With r2SCAN, we obtain for Y2Rh5Ge2Bi (P4/mbm) a principal component of the electric field gradient at the bismuth site of 1.89 ×10²¹ V/m², an electric field gradient asymmetry η at the bismuth nucleus of 0.00, a magnitude of CQ(Bi) of 19.2 MHz and a Bi NQR frequency ν_NQR (highest line) of 3.21 MHz.
With r²SCAN+rVV10, we obtain for rubidium potassium thallium bromide (RbK3Tl4Br8) (R-3m, rhombohedral) a principal component of the electric field gradient at the rubidium site of 0.081 ×10²¹ V/m², an electric field gradient asymmetry η at the rubidium nucleus of 0.00, a magnitude of CQ(Rb) of 0.262 MHz, a Rb NQR frequency ν_NQR (highest line) of 0.131 MHz, a principal component of the electric field gradient at the potassium site of -0.147 ×10²¹ V/m² and an electric field gradient asymmetry η at the potassium nucleus of 0.87.
With r2SCAN, we obtain for rubidium lithium tin oxide (Rb2Li14Sn3O14) (Immm, orthorhombic) a principal component of the electric field gradient at the rubidium site of -5.92 ×10²¹ V/m², an electric field gradient asymmetry η at the rubidium nucleus of 0.09, a magnitude of CQ(Rb) of 19.1 MHz and a Rb NQR frequency ν_NQR (highest line) of 9.56 MHz.
With r2SCAN, we obtain for Na3PaHf2S6 (C2/m) a principal component of the electric field gradient at the hafnium site of -2.51 ×10²¹ V/m², an electric field gradient asymmetry η at the hafnium nucleus of 0.41, a magnitude of CQ(Hf) of 204 MHz and a Hf NQR frequency ν_NQR (highest line) of 43.1 MHz.
Calculations on intermetallic SrYMgIn (P4mm, tetragonal) with r2SCAN yield a principal component of the electric field gradient at the magnesium site of 0.83 ×10²¹ V/m², an electric field gradient asymmetry η at the magnesium nucleus of 0.00, a magnitude of CQ(Mg) of 4.01 MHz, a Mg NQR frequency ν_NQR (highest line) of 1.20 MHz, a principal component of the electric field gradient at the indium site of -6.95 ×10²¹ V/m² and an electric field gradient asymmetry η at the indium nucleus of 0.00.
With r2SCAN, we obtain for Ti12Al3Sb (Pmmm) a principal component of the electric field gradient at the antimony site of 1.96 ×10²¹ V/m², an electric field gradient asymmetry η at the antimony nucleus of 0.04, a magnitude of CQ(Sb) of 25.7 MHz and a Sb NQR frequency ν_NQR (highest line) of 7.70 MHz.
With r2SCAN, we obtain for BiRuSbO6 (P-31c, trigonal) a principal component of the electric field gradient at the bismuth site of -9.81 ×10²¹ V/m², an electric field gradient asymmetry η at the bismuth nucleus of 0.00, a magnitude of CQ(Bi) of 100 MHz, a Bi NQR frequency ν_NQR (highest line) of 16.7 MHz, a principal component of the electric field gradient at the ruthenium site of -18.2 ×10²¹ V/m² and an electric field gradient asymmetry η at the ruthenium nucleus of 0.00.
With r²SCAN+rVV10, we obtain for lanthanum zirconium arsenide (La4ZrAs5) (I4, tetragonal) a principal component of the electric field gradient at the lanthanum site of 4.03 ×10²¹ V/m², an electric field gradient asymmetry η at the lanthanum nucleus of 0.08, a magnitude of CQ(La) of 20.1 MHz, a La NQR frequency ν_NQR (highest line) of 4.30 MHz, a principal component of the electric field gradient at the zirconium site of 7.62 ×10²¹ V/m² and an electric field gradient asymmetry η at the zirconium nucleus of 0.00.
Calculations on intermetallic Dy5Tl3 (P63/mcm, hexagonal) with r2SCAN yield a principal component of the electric field gradient at the thallium site of 39.5 ×10²¹ V/m² and an electric field gradient asymmetry η at the thallium nucleus of 0.08.
Calculations on Ag3BrCl3 (P21/m, monoclinic) with r²SCAN+rVV10 yield a principal component of the electric field gradient at the bromine site of 38.4 ×10²¹ V/m², an electric field gradient asymmetry η at the bromine nucleus of 0.81, a magnitude of CQ(Br) of 286 MHz and a Br NQR frequency ν_NQR (highest line) of 158 MHz.
With r2SCAN, we obtain for intermetallic NbPd2Pt9 (P4/mmm, tetragonal) a principal component of the electric field gradient at the niobium site of -1.95 ×10²¹ V/m², an electric field gradient asymmetry η at the niobium nucleus of 0.00, a magnitude of CQ(Nb) of 15.1 MHz, a Nb NQR frequency ν_NQR (highest line) of 2.51 MHz, a principal component of the electric field gradient at the palladium site of -1.66 ×10²¹ V/m² and an electric field gradient asymmetry η at the palladium nucleus of 0.00.
With r2SCAN, we obtain for Zr4Cu2O (Fd-3m) a principal component of the electric field gradient at the copper site of -0.03 ×10²¹ V/m², a principal component of the electric field gradient at the oxygen site of 0.45 ×10²¹ V/m², an electric field gradient asymmetry η at the oxygen nucleus of 0.00, a magnitude of CQ(O) of 0.276 MHz and an O NQR frequency ν_NQR (highest line) of 0.083 MHz.